Simulation summary

[r²SCAN+rVV10] Nd8P4S3 (space group C2/m, monoclinic): density = 5.84 g/cm³, energy above competing phases = 23 meV/atom, states at Fermi level = 0.41 per eV per atom
[r²SCAN] La4PdIn3 (space group P4/mmm, tetragonal): electrons per atom (filled shells, In 5s) = 1.2, band centre from the Fermi level (filled shells, In 5s) = -5.27 eV, electrons per atom (filled shells, In 5p) = 2.0, band centre from the Fermi level (filled shells, In 5p) = -1.41 eV
[r²SCAN+U] Fe2HfF8 (space group I-42m): electrons per atom (filled shells, Fe 3d) = 6.1, band centre from the valence band top (filled shells, Fe 3d) = -3.27 eV, electrons per atom (filled shells, Hf 5d) = 1.4, band centre from the valence band top (filled shells, Hf 5d) = -6.56 eV, electrons per atom (filled shells, F 2p) = 5.6, band centre from the valence band top (filled shells, F 2p) = -5.31 eV
[r²SCAN+rVV10] CaCdO2 (space group R-3m, rhombohedral): energy of formation = -2.3 eV per atom
[SevenNet-l3i5 (machine-learned potential)] NbWRuC (space group P-6m2, hexagonal): lowest optical phonon at the zone centre (negative if imaginary) = 30.70 cm⁻¹
[r²SCAN+rVV10] a-AsSbTeSe (atomic ratio As:Sb:Te:Se = 12:19:38:31) (remark: a learned potential made the glass): harmonic heat capacity (100 K) = 0.188 J/(g K), harmonic heat capacity (150 K) = 0.212 J/(g K), harmonic heat capacity (200 K) = 0.222 J/(g K), harmonic heat capacity (250 K) = 0.227 J/(g K), harmonic heat capacity (300 K) = 0.230 J/(g K), harmonic heat capacity (400 K) = 0.233 J/(g K)
[r²SCAN + spin-orbit coupling] C5H7CdCl2NO2 (space group P212121): r2SCAN gap with the coupling = 3.72 eV
[GGA-PBEsol] hexagonal tungsten disilicide (space group P6_222, hexagonal), uniaxial [11-20] strain of +0.8%: lowest optical phonon at the zone centre (negative if imaginary) = 154.7 cm⁻¹
[r²SCAN] Sr7CaMg2Zn6 (space group Fmm2, orthorhombic): density of states within about 0.4 eV of the Fermi level = 0.747 states/eV per atom, energy of mixing from Sr4MgZn3 and Ca4MgZn3 in the I4/mmm structure = 3.211 meV/atom
[r²SCAN+U+rVV10] RbPuVCl6 (space group P-31c, trigonal): energy above hull = 62 meV/atom, density = 3.50 g/cm³, formation energy with spin-orbit coupling = -2.078 eV/atom
[r²SCAN+SOC] Pd4Sn (space group Fdd2, orthorhombic), neutral palladium on the tin site (Pd_Sn), supercell of 30 atoms, under palladium-rich conditions (remark: doubtful: it includes the strain energy of another functional's geometry): defect formation energy = 0.0 eV
[r²SCAN with HSE06 band edges] titanite-type CaAlSiO4F, cobalt-for-aluminum substitution (Co_Al), under the most favorable growth conditions for the defect (remark: further charges may be stable): formation energy with Fermi level in mid gap = 0.63 eV